{"compound": "cubic GaN(100) with a eulytite-type Bi4Ge3O12(100) overlayer", "method": "r2SCAN+rVV10", "work of separation [J/m²]": 2.99, "shortest distance across [Å]": 1.81}
{"compound": "orthorhombic perovskite NaMgF3(010) with a hexagonal PtSb(10-10) overlayer", "method": "r2SCAN+rVV10", "remark": "this method failed a lab check: work of separation", "work of separation [J/m²]": 0.26}
{"compound": "R-3m BaSiF6(10-10) on I23 Bi12SiO20(100)", "method": "r2SCAN+rVV10", "work of separation [J/m²]": 0.457, "shortest distance across [Å]": 2.61, "interface dipole [eV]": 0.325}
{"compound": "C2/m CuAl(11-2) on F-43m ScPdSb(110)", "method": "r2SCAN+rVV10", "remark": "this method failed a lab check: work of separation", "work of separation [J/m²]": 2.21}